First-principles data

BaCaAl4 (P-3m1) by DFT-r2SCAN → E_above_hull 70 meV per atom, atomization energy per atom 3.34 eV atom⁻¹, DOS(EF) 0.49 per eV per atom, band value of the electronic specific heat coefficient 6.96 mJ/(mol K²), ρ 3.35 g/cc